| formula | space group | theory | remark | highest zone-center phonon [cm⁻¹] |
|---|---|---|---|---|
| RhCo3Ni2Al6 | I4/mmm | MACE-MPA-0 (machine-learned potential) | without LO-TO splitting | 341 |